Formula, Space group, Theory, Result
Zn₇STe₆, I4̄m2, Stillinger-Weber (force field), cell volume 757.4 Å³; number of atoms in the cell 28; volume per atom 27.05 Å³
Zr₄Mo₃, I4/mmm, PET-OMat-S (machine-learned potential), unit cell volume (Z = 2) 272.7 Å³
CuScSnTe₃, P2₁/m, r2SCAN+rVV10, unit cell volume (Z = 2) 326.0 Å³
HfSe₅, Pmmn, rev-vdW-DF2, unit-cell volume (Z = 2) 322.6 Å³